First-principles data

| compound | symmetry | system | functional | remark | result | measured |
|---|---|---|---|---|---|---|
| B3 beryllium telluride | - | - | r2SCANh | - | computed minimum direct band gap 4.57 eV | smallest direct gap 4.1 eV (298 K) |
| Y$_8$Te$_3$Se$_3$S | #166 | - | HSE06 | - | computed energy band gap 0.00 eV | - |
| 2H-tungsten diselenide | - | $\mathrm{v_{W}}$–$\mathrm{H_{i}}$ complex | HSE06 | at or just beyond a band edge in HSE06 | transition level ε(2-/3-) measured from the VBM 1.50 eV; transition level ε(2-/3-) measured down from the CBM -0.05 eV | - |
| Mn$_{12}$Zr | #5 | - | r2SCAN | metallic, and in good metals electrons carry most of the heat | K/μ 1.04; speed of longitudinal sound waves 4.90 km/s; transverse wave speed c$_T$ 3.19 km/s; mean sound velocity v$_m$ 3.49 km/s; Debye temperature 422 K; minimum lattice thermal conductivity κ$_{min}$ 1.0 W/mK | - |
| Y2CO | I41/amd | - | r2SCAN | - | ρ 5.61 g/cm³; formation energy with respect to competing phases -55 meV/atom; density of states at the Fermi energy 0.03 per eV per atom | - |
| melt-quenched amorphous HfSiO$_4$ | - | $\mathrm{Sb_{Hf}}$ center, site average | HSE06 | this method missed its lab check; a learned potential made the glass | vertical transition level (-1 → 0) relative to the valence band maximum 0.75 eV; -1 → 0 charge transition level below the conduction band bottom, atoms fixed in the relaxed structure of charge state -1 5.19 eV | - |
| amorphous Ge10P5Se78Te7 | - | - | r2SCAN+rVV10 | a learned potential made the glass | mass density 4.30 g/cm³ | - |
| C$_{20}$H$_{34}$N$_4$O$_8$ | #2 | - | r2SCAN+rVV10 | - | 2p-projected electron count per N site in the occupied bands 4.0; occupied N 2p band center relative to the valence band maximum -5.78 eV | - |
| Cr$_2$SrBaO$_8$ | #148 | hole-type charge carriers | r2SCAN + spin-orbit coupling | The holes are so heavy that they may hop rather than move in bands, which the calculation assumes | highest power factor normalised by the relaxation time at 300 K 19 ×10¹⁰ W/(m K² s); highest power factor normalised by the relaxation time at 600 K 20 ×10¹⁰ W/(m K² s); highest power factor normalised by the relaxation time at 900 K 18 ×10¹⁰ W/(m K² s) | - |
| TiGaGdO$_5$ | #55 | - | r2SCAN+U | - | atomic volume 11.6 Å3/atom | - |
| In$_3$Hg$_2$Ag$_3$Te$_8$ | #81 | - | r2SCAN+rVV10 | - | energy above hull (E$_{hull}$) 3 meV/atom; E$_{coh}$ 2.72 eV/atom; ρ 6.43 g/cm³; SOC-corrected formation energy -0.282 eV/atom | - |
| TiZrSb$_2$ | #4 | - | r2SCAN | - | 5p-projected electron count per Sb site in the occupied bands 3.5; occupied Sb 5p band center relative to the Fermi level -3.39 eV | - |
| Ag2SiO3 | P212121 | interstitial O, in equilibrium with the phases into which the crystal would decompose | r2SCAN with HSE06 band edges | - | energy of formation for net charge -2 with the electron chemical potential at the VBM 5.14 eV | - |
| Ga$_8$SbAs$_7$ | #216 | $\mathrm{O_{As}}$ center, Wyckoff site 24g, x = 0.0, y = 0.25, z = 0.25 | r2SCAN with HSE06 band edges | - | PL FWHM (300 K, hole capture, initial charge 0) 0.19 eV | - |
| C16H16N2O4Se | C2/c | - | r2SCAN+rVV10 | - | energy above hull (E$_{hull}$) 200 meV/atom; E$_{coh}$ 4.95 eV/atom; ρ 1.71 g/cm³ | - |
| Pa-3 PdAs2(100) on F-43m AlP(100) | - | - | r2SCAN+rVV10 with HSE06 band edges | this method failed a lab check: a barrier's change between two metals on one substrate | n-SBH 1.24 eV; p-SBH 1.02 eV | - |